Calculated properties

tetragonal F6H4Li2Mg3Rb2 (No. 139) | the Bethe-Salpeter equation (on r2SCAN's bands) | lowest singlet exciton binding energy from the Bethe–Salpeter equation: 1.189 eV | singlet–triplet energy gap ΔEST: 483.6 meV | f_osc (first bright exciton, optimal polarization): 6.7 per nm³ | first bright exciton's total oscillator strength: 4.50 per nm³ | energy difference ΔE between the first non-dark singlet state and the lowest singlet state: 375 meV | first bright exciton energy above S1: 375 meV
CsNO3 (R3m) | the Bethe-Salpeter equation (on r2SCAN's bands) | lowest singlet exciton binding energy from the Bethe–Salpeter equation: 4.094 eV | first bright exciton energy above S1: 2879 meV | energy difference ΔE between the first non-dark singlet state and the lowest singlet state: 2879 meV | singlet–triplet energy gap ΔEST: 420.7 meV